First-principles data

monoclinic NbSiO4 (No. 4); r2SCAN; net magnetic moment μ: 0.00 Bohr magnetons per atom
orthorhombic YFeC2 (No. 38); r2SCAN; Y 4d PDOS at E_F (states/eV/Y atom): 0.036; Fe 3d PDOS at E_F (states/eV/Fe atom): 0.067; C 2p PDOS at E_F (states/eV/C atom): 0.017
tetragonal Y2ZrP3 (No. 139), -1% equibiaxial strain in (001); PBEsol; min. optical phonon freq. at Γ (imag. as negative): 103.9 cm-1
orthorhombic SrCoNb2N4 (No. 63); r2SCAN; net magnetic moment μ: 0.00 Bohr magnetons per atom
orthorhombic La4Se3O4 (No. 38), -1.6% equibiaxial strain in (010); LDA; strain energy: 5.432 meV atom⁻¹; average in-plane stress (σ_xx + σ_yy)/2 (tensile > 0): -2.762 GPa
cubic Fr2ThI6 (No. 225); r2SCAN+rVV10; electron band mass: 4.90 m_0
Sc5Hf (Amm2); r2SCAN; ρλ product along the least favorable axis: 30.5 ×10⁻¹⁶ Ω m²; charge-current spin polarization P_j: 4 %
Ca2CuO3 (Immm), (001) surface, ending in O over Ca; r2SCAN; calculated energy gap at the surface: 1.14 eV
monoclinic ordered LiInTe0.5S1.5 (No. 5); r2SCAN+rVV10; electron band mass: 0.31 m_0
Er4UC4 (C2/m); r2SCAN; formation energy per atom: -0.50 eV per atom
orthorhombic Ag2BiSb (No. 51), periodic 1/1 multilayer; mBEEF; index of refraction at 193 nm: 0.893; optical constant k at λ = 193 nm: 1.853
orthorhombic NaMgVO4 (No. 62), neutral missing vanadium atom (Va_V), at the V-rich extreme; r2SCAN+U; formation energy E_f: 11.88 eV